{"compound": "tetragonal Ca₅Ir₂Bi", "space_group": "#140", "method": "DFT (r2SCAN)", "⟨V_Bader⟩(Ca) [Å^3]": 16.2, "⟨V_Bader⟩(Ir) [Å^3]": 39.0, "⟨V_Bader⟩(Bi) [Å^3]": 62.4}
{"compound": "rhombohedral Cu₂CoTi₃S₈", "space_group": "#166", "method": "DFT (r2SCAN)", "⟨V_Bader⟩(Cu) [Å^3]": 13.2, "⟨V_Bader⟩(Co) [Å^3]": 9.9, "⟨V_Bader⟩(Ti) [Å^3]": 8.9, "⟨V_Bader⟩(S) [Å^3]": 22.3}
{"compound": "trigonal Cs₂GdYO₄", "space_group": "#164", "method": "DFT (r2SCAN)", "⟨V_Bader⟩(Cs) [Å^3]": 28.7, "⟨V_Bader⟩(Gd) [Å^3]": 15.1, "⟨V_Bader⟩(Y) [Å^3]": 13.2, "⟨V_Bader⟩(O) [Å^3]": 16.1}
{"compound": "tetragonal SrCaGa", "space_group": "#107", "method": "DFT (r2SCAN)", "⟨V_Bader⟩(Sr) [Å^3]": 26.2, "⟨V_Bader⟩(Ca) [Å^3]": 22.2, "⟨V_Bader⟩(Ga) [Å^3]": 52.5}